1. Ba₂NiGe [R3m]: PET-OMat-S (machine-learned potential) lowest zone-center optical phonon frequency (negative if imaginary) 49.21 1/cm
2. NbZrS2Te2 [Cm]: HSE06+D3(BJ) lowest zone-center optical phonon frequency (negative if imaginary) 90.45 1/cm
3. Ca2SbAs2 [P4/mbm]: r2SCAN+rVV10 first-neighbor distance r(Ca–As) 2.92 Å, first-neighbor distance r(Sb–As) 2.94 Å
4. LaNdCo₂ [R3m]: r²SCAN volumetric mass density 6.51 g/cm³, density of states at the Fermi level 0.76 per eV per atom